Computed values

V4MnGa [#123] by r²SCAN → average spin moment m_s per Mn site including the moments it induces 3.05 μ_B
C14H18CuMo4N10O13 [#2] by r²SCAN+rVV10 → average spin moment m_s per Cu site including the moments it induces 1 μ_B